DFT results

Q: What does r2SCAN+rVV10 give for La6GeS5 (C2/m)?
A: The bare Drude plasma energy is 4.31 eV, the minimum unscreened plasma energy over polarizations is 4.18 eV, the lowest plasmon excitation energy is 11.95 eV, the solar energy absorption of an opaque layer is 54 %, the visible light transmission (VLT) through a 10 nm film is 63 % and the width of the photon-energy range with hyperbolic dispersion is 0.00 eV.

Task: estimate the DFT (r2SCAN) result for NiRuZnAl (Pmmm).
Answer: imaginary part of the interband dielectric function at 3 eV 12 and imaginary part of the interband dielectric function at 5 eV 5.5